Simulation summary

According to r2SCAN+rVV10, orthorhombic MoS$_{4}$W (space group Pmma) has a magnetic moment of 0.00 μB/formula unit.
According to DFT (r2SCAN), orthorhombic InNb$_{12}$Sn$_{3}$ (space group Pmmm) (remark: the magnetic order is undecided) has a magnetic moment of 2.29 μB/formula unit.
At the r2SCAN+rVV10 level, KNb13Bi2 (space group P4/nmm) shows a magnetic moment of 0.00 μB/formula unit.
At the DFT (r2SCAN) level, cubic N$_{8}$NbTi$_{7}$ (space group Fm-3m) shows a magnetic moment of 0.00 μB/formula unit.
According to DFT (LDA), C15 Fe$_{2}$Zr has a magnetic moment of 2.85 μB/formula unit.
At the DFT (r2SCAN) level, tetragonal HfNi$_{2}$Si$_{2}$ (space group I4/mmm) shows a magnetic moment of 0.00 μB/formula unit.
At the PW91 level, cubic BeCo (space group Pm-3m) shows a magnetic moment of 0.20 μB/formula unit.
At the DFT (r2SCAN) level, Na2NpO2F4 (space group C2/m) shows a magnetic moment of 0.00 μB/formula unit.
At the LAK level, D022 VPt3 (space group I4/mmm) (remark: in its own antiferromagnetic order) shows a magnetic moment of 0.00 μB/formula unit.
At the DFT (r2SCAN) level, rhombohedral C$_{6}$Pb$_{5}$Zr$_{8}$ (space group R3m) shows a magnetic moment of 0.00 μB/formula unit.
According to LDA+U, trigonal Au$_{2}$Ga$_{2}$GdSr (space group P-3m1) (remark: another spin order may be lower) has a magnetic moment of 7.26 μB/formula unit.
According to r2SCAN+U, trigonal FeO$_{5}$ScZn$_{2}$ (space group P-3m1) has a magnetic moment of 0.00 μB/formula unit.
At the DFT (r2SCAN) level, monoclinic BeF$_{4}$In$_{2}$ (space group P2$_{1}$/m) shows a magnetic moment of 0.00 μB/formula unit.
According to DFT (r2SCAN), orthorhombic Cs$_{2}$LaNaP$_{2}$ (space group Ibam) has a magnetic moment of 0.00 μB/formula unit.
At the r2SCAN+U level, rhombohedral Fe$_{3}$Ni$_{2}$O$_{24}$P$_{6}$W (space group R3) shows a magnetic moment of 0.00 μB/formula unit.
At the hybrid DFT (HSE06) level, trigonal NbReS$_{3}$Se (space group P3m1) (remark: another spin order may be lower) shows a magnetic moment of 1.04 μB/formula unit.
At the r2SCAN+rVV10 level, orthorhombic IrSc$_{4}$Te (space group Pnma) shows a magnetic moment of 0.00 μB/formula unit.
According to AM05, monoclinic F$_{5}$Li$_{2}$MoO (space group Cm) has a magnetic moment of 1.00 μB/formula unit.
At the r2SCAN+rVV10 level, KRbCl2 (space group R-3m) shows a magnetic moment of 0.00 μB/formula unit.
At the hybrid DFT (HSE06) level, D022 CrNi$_{3}$ shows a magnetic moment of 2.09 μB/formula unit.
According to DFT (PBE), Ca9Ge (space group Cmcm) has a magnetic moment of 0.00 μB/formula unit.
According to MS-PBEl, tetragonal Mn$_{2}$NbRu$_{6}$Ta$_{3}$ (space group I4mm) (remark: another spin order may be lower) has a magnetic moment of 8.94 μB/formula unit.
At the PBE+U level, trigonal CdF$_{6}$LiNi (space group P-31c) shows a magnetic moment of 0.00 μB/formula unit.
According to HSEsol, NaTm2AgTe4 (space group C2/m) (remark: 4f moments left out) has a magnetic moment of 0.00 μB/formula unit.
According to HSEsol, orthorhombic FI$_{3}$Rb$_{2}$V (space group Immm) (remark: another spin order may be lower) has a magnetic moment of 3.00 μB/formula unit.
According to DFT (PBEsol), monoclinic Fe$_{2}$Ni$_{2}$PdPt$_{2}$ (space group C2/m) has a magnetic moment of 8.07 μB/formula unit.
According to DFT (r2SCAN), CaAgGe2 (space group Pnma) has a magnetic moment of 0.00 μB/formula unit.
At the DFT (r2SCAN) level, orthorhombic Ge$_{2}$NiPr (space group Cmcm) (remark: other calculations of this phase find no net moment) shows a magnetic moment of 2.24 μB/formula unit.
According to DFT (r2SCAN), Ba4CuInBi4 (space group I222) has a magnetic moment of 0.00 μB/formula unit.
According to DFT (r2SCAN), 2H-BaNiO3 (space group P63/mmc) has a magnetic moment of 0.00 μB/formula unit.
According to DFT (r2SCAN), Li5InO4 (space group Fmmm) has a magnetic moment of 0.00 μB/formula unit.
At the BLYP level, Co5Pd (space group P-3m1) shows a magnetic moment of 8.75 μB/formula unit.